{"formula": "CaTi(SO4)3", "sg": "R3c", "xc": "r2SCAN", "low-frequency dielectric constant": 12.7}
{"formula": "ScTi2O5", "sg": "Cc", "xc": "r2SCAN+U and HSE06", "low-frequency dielectric constant": 22.3}
{"formula": "AgGaCl3Br", "sg": "P1", "xc": "PBEsol", "low-frequency dielectric constant": 5.4}
{"formula": "potassium iron sulfide (KFe2S3)", "sg": "Cmcm", "xc": "r2SCAN and HSE06", "low-frequency dielectric constant": 9.9}